Within r²SCAN, Hf3TiN4 in Pm-3m is found to have a density of states within about 0.2 eV of the Fermi energy of 0.367 states/eV per atom.

Within PBEsol, beta-cobalt aluminide (-1.5% (001) biaxial strain, out-of-plane dimension fixed) is found to have a density of states within about 0.2 eV of the Fermi energy of 0.382 states/eV per atom, an average electron speed at the Fermi level of 3.037 10⁵ m/s, a Drude plasma energy ħω_p averaged over directions of 4.138 eV, a free-carrier plasma energy in the ab plane of 4.076 eV, an ωp ∥ c of 4.260 eV and a direction-averaged resistivity scaling figure of merit (ρ0λ) of 16.54 10⁻¹⁶ Ω m².

Within LDA, B2 CaTl is found to have a density of states within about 0.2 eV of the Fermi energy of 0.479 states/eV per atom and an average electron speed at the Fermi level of 9.117 10⁵ m/s.

Within LDA, an ultrathin sheet of Al2PbGeI2 (2L, parallel, top-layer I over bottom-layer Al) is found to have a density of states within about 0.2 eV of the Fermi energy of 0.343 states/eV per atom.